Computed values

r2SCAN meta-GGA run on Na4Ga3Ge3O12Cl sodalite finished: εs = 5.5
DFT (PBEsol) run on corundum-type In2O3 in R-3c, biaxially strained by -2.4% in the (0001) plane (remark: doubtful) finished: εs = 12.0
DFT (PBEsol) run on BNbO4 in I41/amd finished: εs = 16.8
DFT (PBEsol) run on wurtzite CdS in P63mc, -1% uniaxial strain along [11-20] (remark: doubtful) finished: εs = 9.6 [experiment: unstrained CdS (hexagonal, P63mc): static permittivity = 8.9 (single crystal)]
DFT (PBEsol) run on CdBe3SSe3 in R3m finished: εs = 9.0
DFT (PBEsol) run on YScGaN3 in P3m1 finished: εs = 50.0
r2SCAN+rVV10 run on CsGaSe3 in P21/c finished: εs = 8.1
r2SCAN+D3(BJ) run on KLiSe in P4/nmm, under uniaxial strain of +1.6% in the [100] direction, other dimensions fixed finished: εs = 7.6
DFT (PBE) run on RbLuS2 in R-3m, same cell size and shape as CsLuS2 finished: εs = 14.5
r2SCAN meta-GGA run on Lu(BF4)F2 in P21/m finished: εs = 4.5
r2SCAN meta-GGA run on Mg2SnSiN4 in I-4, +1.6% uniaxial strain along [001] finished: εs = 8.9
r2SCAN meta-GGA run on Ca3GaN3 in Imm2 finished: εs = 12.4
DFT (PBEsol) run on Cs3Cl2Br in Immm, -3.6% axial strain in the [100] direction finished: εs = 6.0
r2SCAN meta-GGA run on Li2Pb2Te3 in R-3m finished: εs = 63.4
r2SCAN+rVV10 run on Ba3Zr2Se3S4 in I4/mmm finished: εs = 45.9
r2SCAN meta-GGA run on CaGa2S4 in Fddd finished: εs = 10.3 [experiment: static permittivity = 15 (orthorhombic)]